DFT results

| formula | space group | case | theory | result | observed |
|---|---|---|---|---|---|
| ZnMg2Cu2O5 | C2/m | - | DFT (r2SCAN) | net magnetic moment 0.00 μB/atom | - |
| Ag2BaSiSe3S | Cm | - | r2SCAN+rVV10 | hole mass (along b) 0.39 m_e; hole mass (at 9° from the normal to the ab plane) 0.40 m_e; hole mass (at 9° from a) 0.70 m_e | - |
| monoclinic gallia | - | N_{O}-Si_{Ga} complex | hybrid DFT (HSE06) | net spin moment (charge +2) 0 μB; net spin moment (charge +1) 1 μB; net spin moment (charge 0) 0 μB | - |
| ordered NbCuGe0.5Si0.5 | P4mm | - | DFT (r2SCAN) | unscreened plasma energy of free electrons 2.47 eV; lowest plasmon 19.35 eV; sunlight absorbed by an opaque piece 45 %; daylight through a 10 nm film 23 %; width of hyperbolic range 0.00 eV; mean interband ε2 from 800 to 2500 nm 40 | - |
| PtRh3Sc4 | R-3m | - | DFT (r2SCAN) | resistivity times mean free path along worst axis 11.1 ×10⁻¹⁶ Ω m² | - |
| ordered Mg0.5Cd0.25Hg0.25Se | Pm | +1% (100) biaxial strain | MACE-MPA-0 (machine-learned potential) | volume 30.6 Å³/atom | - |
| In5CuPtBa | Imm2 | - | DFT (r2SCAN) | resistivity times mean free path along worst axis 27.0 ×10⁻¹⁶ Ω m² | - |
| LiGa(NH2)4 | P21/c | - | r2SCAN+rVV10 | electron mass (along b) 0.48 m_e; electron mass (across that direction) 0.46 m_e | - |
| Chevrel-phase Mo6YS8 | - | double counting: fixed, kelvin: 600 | PBEsol+DMFT at 600 K with a fixed double counting, paramagnetic | paramagnet's gap by DMFT 0.0 eV; mass enhancement by DMFT 1.10; electronic heat capacity coefficient γ by DMFT, per formula unit 15.1 mJ/(mol K²); paramagnet's largest lasting local moment along one axis by DMFT 0.10 μB; largest instantaneous local moment along one axis by DMFT 1.70 μB | Mo6YS8 (R-3): band gap 0 eV (a metal, no gap) |
| Al4Fe3Mn | P4/mmm | - | DFT (r2SCAN) | elastic constant (C11) 316 GPa; elastic constant (C12) 1.7 GPa; elastic constant (C13) 84.3 GPa; elastic constant (C33) 201 GPa; elastic constant (C44) 103 GPa; elastic constant (C66) 19.3 GPa | - |
| BiAc3S3 | R3c | - | r2SCAN+rVV10 | calculated band gap 0.93 eV | - |
| YAcRb2Te3S | Pm | - | DFT (PBEsol) | bulk modulus 26 GPa | - |